Calculated properties

1. amorphous hafnium silicon aluminum oxide (Si/(Hf+Si+Al) = 0.33, Al/(Hf+Si+Al) = 0.13): r2SCAN+rVV10 (remark: a learned potential made the glass) phonon contribution to the entropy at room temperature 2.14 k_B per atom, zero-point energy 82.4 meV per atom
2. alpha-Ta2C (space group P-3m1): DFT-r2SCAN heat capacity per unit mass at room temperature 0.161 kJ/(kg K), electronic contribution to the heat capacity 0.6 J/(mol K)
3. C54-titanium disilicide (TiSi2): PBEsol+DMFT electronic specific-heat coefficient γ 2.892 mJ/(mol K²); vs observed: Sommerfeld coefficient 3.36 mJ/(mol K²) (face-centred orthorhombic, single crystal, low-temperature heat capacity)
4. Ag2NiO4Pd (space group P2/m): r2SCAN+U energy above the ground-state hull 0.0 meV per atom, D(EF) 0.02 per eV per atom, bare linear specific-heat coefficient γb 0.40 mJ/(mol K²), ρ_calc 7.41 g/cm3